First-principles data

schafarzikite-type MnSb2O4 by r²SCAN → unit cell volume 457.2 Å³, number of atoms in the cell 28
AgPd2Lu in C2/m, No. 12 by r2SCAN+SOC → conventional cell volume (8 atoms) 137.5 Å³
PtSrGe in Pnma, No. 62 by r²SCAN → volume of the unit cell 258.8 Å³, number of atoms in the cell 12
Hf5ScN5 in R3m, No. 160 by r²SCAN → conventional cell volume (hexagonal axes) 415.1 Å³, number of formula units Z 3
double perovskite YSr2SbO6 by r²SCAN → conventional cell volume (20 atoms) 281.2 Å³
SnInSe in I4/mmm, No. 139 by r2SCAN+rVV10 → volume of the unit cell (12 atoms) 310.6 Å³
GaGe14As in F-43m by r²SCAN → unit cell volume 1472 Å³, number of atoms in the cell 64, volume per atom 23.00 Å³
Pb8AgCs7 in Pa-3, No. 205 by r2SCAN+rVV10 → volume of the unit cell 3011 Å³, number of atoms in the cell 64, volume per atom 47.04 Å³
BiIn2 in P63/mmc, No. 194 by DFT-LDA → volume of the conventional unit cell 161.6 Å³, number of formula units Z 2
Na2CsH2F in Immm, No. 71 by r2SCAN+rVV10 → volume of the unit cell (12 atoms) 218.3 Å³
InZrSi2 in P4/mmm, No. 123 by DFT-LDA → conventional cell volume 69.97 Å³, number of formula units Z 1
Ga2NP in P3m1, No. 156 by GGA-PBEsol → unit cell volume 62.09 Å³, number of atoms in the cell 4
In2Sc2YN5 in Imm2, No. 44 by GGA-PBEsol → volume of the conventional unit cell 247.0 Å³, number of formula units Z 2
TlKI2 in C2/m, No. 12 by TPSS → cell volume V (Z = 2) 370.7 Å³
CuK2Rb3AsP in R3m, No. 160 by HSE → conventional cell volume (hexagonal axes, Z = 3) 777.4 Å³
USCl9 in P212121, No. 19 by r2SCAN+rVV10 → unit cell volume (Z = 4) 1234 Å³
CrNbO4 in Cmcm by r²SCAN (remark: not the ground state) → cell volume 301.3 Å³, number of atoms in the cell 24
MgNi4ZnP2 in Pm by r²SCAN → unit cell volume (8 atoms) 101.3 Å³
CuInSe2 in R3m by PET-OMat-S (machine-learned potential) → cell volume V (hexagonal axes) 303.6 Å³, number of formula units Z 3
CaPb4Er4S11 in C2/m by GGA-PBEsol → conventional cell volume (Z = 2) 954.0 Å³, volume per atom 23.85 Å³
GaAlAsSb in Pmm2 by rev-vdW-DF2 → unit cell volume 107.4 Å³, number of atoms in the cell 4, volume per atom 26.85 Å³
NbTa5 in R-3m, No. 166 by r²SCAN → unit cell volume (hexagonal axes) 334.0 Å³, number of formula units Z 3
CrBe2F6 in P-1, No. 2 by r2SCAN+U → unit cell volume (Z = 2) 238.7 Å³, volume per atom 13.26 Å³
Hf2CoP in Pmmn by r²SCAN → volume of the conventional unit cell 126.9 Å³, number of atoms in the cell 8